crystal  symmetry  theory  cell volume V [Å³]  number of atoms in the cell
Ba2Ag2Au  Amm2  r2SCAN  311.0  10